Within r²SCAN+rVV10, C<sub>14</sub>H<sub>20</sub>CoN<sub>8</sub>O<sub>8</sub> (P-1, No. 2) is found to have an electron effective mass at 17° from the normal to the ac plane of 9.1 m_0 and a m<sub>e</sub>* (18° from [101]) of 39 m_0.
BaPbNiF<sub>6</sub> (P3, No. 143) was studied in r²SCAN+U, where its ab-plane effective electron mass equals 7.5 m_0 and its electron effective mass m<sub>e</sub>* along the c direction equals 3.9 m_0.
Within r²SCAN+U, Sr<sub>3</sub>PbNiO<sub>6</sub> (R-3c, No. 167) is found to have an ab-plane effective electron mass of 0.50 m_0 and an electron effective mass m<sub>e</sub>* along the c direction of 0.33 m_0.
yttrium disulfide (YS<sub>2</sub>) (P2<sub>1</sub>/c, No. 14) was studied in DFT-r2SCAN, where its electron effective mass m<sub>e</sub>* along the c direction equals 0.33 m_0, its m<sub>e</sub>* along b equals 0.35 m_0 and its electron effective mass along the a axis equals 0.59 m_0.